DFT results

Compound	Symmetry	Theory	Result
Ag$_{2}$BiSbS$_{4}$	Imma	DFT-r2SCAN	number of electrons in occupied 4d states per Ag atom 9.9; centre of gravity of the occupied Ag 4d states with respect to the top of the valence band -3.63 eV; number of electrons in occupied 6s states per Bi atom 2.0; centre of gravity of the occupied Bi 6s states with respect to the top of the valence band -10.74 eV; number of electrons in occupied 6p states per Bi atom 2.2; number of electrons in occupied 5s states per Sb atom 2.0
LiHoS$_{2}$	R$\bar{3}$m	DFT-r2SCAN	number of electrons in occupied 5d states per Ho atom 1.8; number of electrons in occupied 3p states per S atom 4.9; centre of gravity of the occupied S 3p states with respect to the top of the valence band -1.81 eV
La$_{3}$Zn$_{4}$Ga$_{2}$	C2/m	DFT-r2SCAN	number of electrons in occupied 5d states per La atom 2.4; DOS-weighted average of E − E$_{F}$ over occupied La 5d states -1.86 eV; number of electrons in occupied 4f states per La atom 0.1; DOS-weighted average of E − E$_{F}$ over occupied La 4f states -1.23 eV; number of electrons in occupied 3d states per Zn atom 9.9; DOS-weighted average of E − E$_{F}$ over occupied Zn 3d states -7.27 eV
Cs$_{2}$As$_{2}$OF$_{10}$	P2$_{1}$/m	DFT-r2SCAN	number of electrons in occupied 5p states per Cs atom 6.0; centre of gravity of the occupied Cs 5p states with respect to the top of the valence band -4.45 eV; number of electrons in occupied 4s states per As atom 0.6; centre of gravity of the occupied As 4s states with respect to the top of the valence band -9.27 eV; number of electrons in occupied 4p states per As atom 1.0; centre of gravity of the occupied As 4p states with respect to the top of the valence band -5.35 eV
FrAuSe$_{2}$	P4/mbm	r²SCAN+rVV10	number of electrons in occupied 5d states per Au atom 9.2; centre of gravity of the occupied Au 5d states with respect to the top of the valence band -4.28 eV; number of electrons in occupied 4p states per Se atom 4.7; centre of gravity of the occupied Se 4p states with respect to the top of the valence band -2.07 eV
Y$_{3}$NiPt$_{2}$In$_{3}$	P$\bar{6}$2m	DFT-r2SCAN	number of electrons in occupied 5s states per In atom 1.1; DOS-weighted average of E − E$_{F}$ over occupied In 5s states -5.88 eV; number of electrons in occupied 5p states per In atom 2.3; DOS-weighted average of E − E$_{F}$ over occupied In 5p states -2.64 eV
Cs$_{3}$Au$_{3}$Bi$_{2}$	R$\bar{3}$m	r²SCAN+rVV10	number of electrons in occupied 5p states per Cs atom 6.0; centre of gravity of the occupied Cs 5p states with respect to the top of the valence band -9.40 eV; number of electrons in occupied 5d states per Au atom 9.8; centre of gravity of the occupied Au 5d states with respect to the top of the valence band -3.34 eV; number of electrons in occupied 6s states per Bi atom 1.8; centre of gravity of the occupied Bi 6s states with respect to the top of the valence band -10.39 eV
Ta$_{2}$ZnGa$_{2}$Al$_{3}$	P$\bar{4}$m2	DFT-r2SCAN	number of electrons in occupied 4p states per Ga atom 2.5; DOS-weighted average of E − E$_{F}$ over occupied Ga 4p states -3.74 eV; number of electrons in occupied 3p states per Al atom 2.1; DOS-weighted average of E − E$_{F}$ over occupied Al 3p states -4.20 eV
Sc$_{2}$W$_{4}$Al$_{3}$C$_{3}$	C2/c	DFT-r2SCAN	number of electrons in occupied 3d states per Sc atom 1.9; DOS-weighted average of E − E$_{F}$ over occupied Sc 3d states -2.48 eV; number of electrons in occupied 5d states per W atom 4.9; DOS-weighted average of E − E$_{F}$ over occupied W 5d states -3.62 eV; number of electrons in occupied 3p states per Al atom 2.4; DOS-weighted average of E − E$_{F}$ over occupied Al 3p states -3.56 eV
RhIrIn$_{2}$	P4/mmm	DFT-r2SCAN	number of electrons in occupied 5p states per In atom 2.0; DOS-weighted average of E − E$_{F}$ over occupied In 5p states -4.57 eV
La2Ir2Si2C	C2/m	DFT-r2SCAN	number of electrons in occupied 3p states per Si atom 2.8; DOS-weighted average of E − E$_{F}$ over occupied Si 3p states -3.50 eV; number of electrons in occupied 2p states per C atom 3.1; DOS-weighted average of E − E$_{F}$ over occupied C 2p states -4.91 eV
La$_{3}$RhGe$_{2}$	Pnma	DFT-r2SCAN	number of electrons in occupied 5d states per La atom 2.0; DOS-weighted average of E − E$_{F}$ over occupied La 5d states -2.00 eV; number of electrons in occupied 4f states per La atom 0.2; DOS-weighted average of E − E$_{F}$ over occupied La 4f states -1.52 eV; number of electrons in occupied 4d states per Rh atom 8.3; DOS-weighted average of E − E$_{F}$ over occupied Rh 4d states -2.55 eV